r²SCAN gives calcium zinc oxysulfide (space group Cmc2_1) a conventional cell volume of 277.5 Å³ and a number of formula units Z of 4. r²SCAN predicts that RbNaLi2Te2 (space group P4mm) has a unit cell volume of 183.0 Å³ and a number of formula units Z of 1. GGA-PBEsol gives W2PbP (space group Cmm2) a unit cell volume of 137.6 Å³ and a number of atoms in the cell of 8. GGA-PBE gives C40 vanadium disilicide a volume of the conventional unit cell of 115.8 Å³ and a number of atoms in the cell of 9. HSE gives CdGa4SSb4 (space group R3m) a cell volume V (hexagonal axes) of 848.0 Å³ and a number of formula units Z of 3. GGA-PBE predicts that Rb2Se3Zr (space group Cmc2_1) has a unit-cell volume of 864.7 Å³ and a number of formula units Z of 4. r²SCAN gives thiospinel CoNi2S4 (space group Fd-3m) a unit-cell volume (Z = 8) of 858.5 Å³. SevenNet-l3i5 (machine-learned potential) predicts that Al2InSb3 (space group C2) has a conventional cell volume (Z = 4) of 772.4 Å³. PET-OMAD-S (machine-learned potential) gives HfTaGaC (space group P-3m1) a volume of the conventional unit cell of 119.4 Å³ and a number of atoms in the cell of 8. r2SCAN+rVV10 predicts that rock-salt yttrium(III) nitride has a unit cell volume of 116.7 Å³ and a number of formula units Z of 4. PET-OMat-S (machine-learned potential) gives Fe7O8 (space group R-3m) (remark: doubtful) a unit cell volume (hexagonal axes) of 490.7 Å³ and a number of atoms in the cell of 45. r2SCAN+rVV10 gives PbB2O3F2 (space group P63cm) a cell volume of 163.5 Å³ and a number of formula units Z of 2. MACE-MPA-0 (machine-learned potential) predicts that GaH4Rb (space group I-4m2) has a cell volume V of 212.5 Å³ and a number of atoms in the cell of 12. r²SCAN gives CaCuYZn (space group F-43m) a unit cell volume of 353.2 Å³ and a number of formula units Z of 4. MACE-MPA-0+D3(BJ) (machine-learned potential) predicts that BaH4O4P2 (space group Ccce) has a volume of the conventional unit cell of 602.6 Å³, a number of formula units Z of 4 and a volume per atom of 13.70 Å³. PET-OMAD-S (machine-learned potential) gives Mg4ZnO5 (space group I4/m) a conventional cell volume of 189.0 Å³ and a number of formula units Z of 2.